First-principles data

Within MACE-MPA-0 (machine-learned potential), YCuNiGe2 [I-4m2] is found to have a volume of the unit cell (Z = 2) of 166.4 Å³ and a volume per atom of 16.64 Å³.
Within HSE06, Hf₂Ta₂Al₃ [P6/mmm, hexagonal] is found to have a unit cell volume (7 atoms) of 124.2 Å³.
Within HSE06, AuAlTe₂ [I4̄2d, tetragonal] is found to have a unit cell volume of 479.4 Å³ and a number of formula units Z of 4.
Within BEEF-vdW, TaNbSi₃C₅ [P3m1, trigonal] is found to have a cell volume V of 120.4 Å³ and a number of formula units Z of 1.
NiPtCu₆ [Fm3̄m, cubic] was studied in PBE, where its conventional cell volume (Z = 4) equals 395.8 Å³.
Within PBE, Fe13Ni3 [P4/mmm] is found to have a conventional cell volume (Z = 1) of 185.9 Å³.
Within HSE06, CuNbO3 [C2/m] is found to have a unit cell volume of 561.7 Å³ and a number of formula units Z of 8.
Within PBEsol, Fe₂B₅C₇ [Amm2, orthorhombic] is found to have a volume of the unit cell of 219.8 Å³ and a number of formula units Z of 2.
D022 VAl₃ was studied in LDA, where its unit cell volume equals 111.0 Å³, its number of formula units Z equals 2 and its volume per atom equals 13.87 Å³.
ordered GaP₀.₅As₀.₅ [Pmc2₁, orthorhombic] was studied in PBEsol, where its conventional cell volume (8 atoms) equals 170.6 Å³.
Within r2SCAN, SrBeF4 [Cmcm] is found to have a volume of the unit cell (24 atoms) of 330.0 Å³.
HgIn2Se4 [I-4] was studied in PBEsol, where its volume of the conventional unit cell (Z = 2) equals 393.9 Å³.
Within r2SCAN, melilite-type Ba₂ZnGe₂O₇ is found to have a volume of the unit cell (24 atoms) of 390.0 Å³ and a volume per atom of 16.25 Å³.
Within r2SCAN, Zr₃Ta₃Al₂ [R32, rhombohedral] is found to have a cell volume V (hexagonal axes, 24 atoms) of 459.7 Å³.
Within r2SCAN+rVV10, ZnGaAl2 [P4/mmm] is found to have a volume of the conventional unit cell of 62.80 Å³, a number of atoms in the cell of 4 and a volume per atom of 15.70 Å³.
Zr2VIn [P4/mmm] was studied in LDA, where its unit cell volume (Z = 1) equals 75.54 Å³.
Within r2SCAN, Li2CoSi [F-43m] is found to have a unit-cell volume (16 atoms) of 181.0 Å³.
Within SevenNet-l3i5 (machine-learned potential), Fe₅Ir [P4/mmm, tetragonal] (remark: doubtful: it relaxed to a cell whose proportions differ from the given one's by over 8%) is found to have a unit cell volume of 72.83 Å³, a number of atoms in the cell of 6 and a volume per atom of 12.14 Å³.
Rh₄AuIn₃ [P4/mmm, tetragonal] was studied in r2SCAN, where its unit cell volume (8 atoms) equals 130.4 Å³.
MoReS2Te2 [Imm2] was studied in MACE-MPA-0 (machine-learned potential), where its unit cell volume (24 atoms) equals 533.0 Å³.
Within PBE+D3, antifluorite Li2Se [Fm-3m] is found to have a conventional cell volume (Z = 4) of 205.9 Å³ and a volume per atom of 17.15 Å³.
Within PET-OMat-S (machine-learned potential), BaLaZn₂Sn₂ [P3̄m1, trigonal] is found to have a volume of the conventional unit cell (6 atoms) of 176.7 Å³.
Within MACE-MPA-0 (machine-learned potential), CaMg₄Sc [F4̄3m, cubic] is found to have a volume of the unit cell (24 atoms) of 623.0 Å³.
Within r2SCAN, Ca₂MgS₃ [P3̄m1, trigonal] is found to have a unit cell volume of 127.1 Å³ and a number of atoms in the cell of 6.
Within PET-MAD-S 1.6 (machine-learned potential), RbPbSbBr₄Cl₂ [C2, monoclinic] is found to have a unit cell volume of 705.9 Å³, a number of formula units Z of 2 and a volume per atom of 39.22 Å³.
C₅H₄F₂OS₂ [C2/c, monoclinic] was studied in r2SCAN+D3(BJ), where its conventional cell volume (56 atoms) equals 715.2 Å³.
Within r2SCAN, Ca₂CuSi [Amm2, orthorhombic] is found to have a volume of the unit cell of 193.0 Å³, a number of atoms in the cell of 8 and a volume per atom of 24.13 Å³.
Within r2SCAN, Ba₃Sb₂P₄ [C2/c, monoclinic] is found to have a conventional cell volume (Z = 4) of 1162 Å³ and a volume per atom of 32.28 Å³.
Within PBEsol+D3(BJ), defect chalcopyrite HgGa₂S₄ is found to have a volume of the unit cell (Z = 2) of 295.6 Å³.
Pt3Co7 [Amm2] was studied in EAM (force field), where its unit cell volume (Z = 2) equals 242.4 Å³ and its volume per atom equals 12.12 Å³.
NbV2MoO6 [R3] was studied in PET-OMat-S (machine-learned potential) (remark: doubtful: it relaxed to a cell whose proportions differ from the given one's by over 8%), where its conventional cell volume (hexagonal axes, 30 atoms) equals 356.8 Å³ and its volume per atom equals 11.89 Å³.
Within HSE06, Co8(TeO4)(SO4)7 [Cmm2] is found to have a volume of the unit cell of 1117 Å³ and a number of atoms in the cell of 96.